First-principles data

Calculations on tetragonal LiBeAs in P4/nmm, #129 with MACE-MPA-0 (machine-learned potential) yield a unit cell volume (6 atoms) of 86.66 Å³. With r2SCAN+U, we obtain for triclinic MgV4O10 in P-1, #2 a unit cell volume of 378.9 Å³, a number of atoms in the cell of 30 and a volume per atom of 12.63 Å³. Calculations on monoclinic In3AlGaAs5 in Cm, #8 with PBEsol yield a unit cell volume of 517.0 Å³, a number of formula units Z of 2 and a volume per atom of 25.85 Å³. With r2SCAN+rVV10, we obtain for trigonal HgGeTe in P3m1, #156 a unit cell volume (3 atoms) of 81.06 Å³. Calculations on tetragonal Ga4AsP2Sb in I-4, #82 with HSE06 yield a unit cell volume of 366.8 Å³, a number of formula units Z of 2 and a volume per atom of 22.92 Å³. With r2SCAN, we obtain for cubic CmO in Fm-3m, #225 (remark: not the ground state) a unit cell volume (8 atoms) of 121.8 Å³ and a volume per atom of 15.22 Å³. Calculations on rhombohedral Hf2NSe in R3m, #160 with r2SCAN yield a unit cell volume (hexagonal axes) of 184.5 Å³, a number of atoms in the cell of 12 and a volume per atom of 15.37 Å³. Calculations on wurtzite CdS with PBEsol yield a unit cell volume (4 atoms) of 99.27 Å³ and a volume per atom of 24.82 Å³. Calculations on Pd3Sn in Fm-3m with LDA yield a unit cell volume of 247.1 Å³ and a number of formula units Z of 4. With r2SCAN, we obtain for MoPt2 in Immm a unit cell volume of 90.89 Å³ and a number of atoms in the cell of 6. With r2SCAN+D3(BJ), we obtain for orthorhombic CsHO in Cmc2_1, #36 a unit cell volume of 217.4 Å³ and a number of atoms in the cell of 12. With r2SCAN, we obtain for rhombohedral Cd5S3Se2 in R3m, #160 a unit cell volume (hexagonal axes) of 802.1 Å³, a number of formula units Z of 3 and a volume per atom of 26.74 Å³. Calculations on tetragonal AgInGeSe4 in I-4, #82 with r2SCAN+rVV10 yield a unit cell volume of 363.4 Å³, a number of formula units Z of 2 and a volume per atom of 25.96 Å³. Calculations on rhombohedral Li4Mg3Hg in R3m, #160 with r2SCAN yield a unit cell volume (hexagonal axes) of 457.7 Å³ and a number of atoms in the cell of 24. With r2SCAN, we obtain for tetragonal ZrNi4As2 in P4_2/mnm, #136 a unit cell volume of 184.1 Å³, a number of atoms in the cell of 14 and a volume per atom of 13.15 Å³. With HSE06+D3, we obtain for hexagonal In7Zr2Se6Cl9 in P-6, #174 a unit cell volume of 697.0 Å³ and a number of atoms in the cell of 24.